Formula; Symmetry; System; Theory; Result
filled skutterudite Fe₄ThP₁₂; -; p-type transport; HSE06 + SOC; peak relaxation-time-normalized power factor at 900 K with S at least 100 μV K⁻¹ in absolute value 11 ×10¹⁰ W/(m K² s)
monoclinic ordered AgGaSe₁.₅S₀.₅; No. 5; -; r2SCAN; second-order elastic constant C46 -1.9 GPa